Simulation summary

r2SCAN+U predicts that CoFe₂TcO₆ (cobalt iron technetium oxide) (space group R3) has a cell volume (hexagonal axes) of 312.6 Å³, a number of atoms in the cell of 30 and a volume per atom of 10.42 Å³.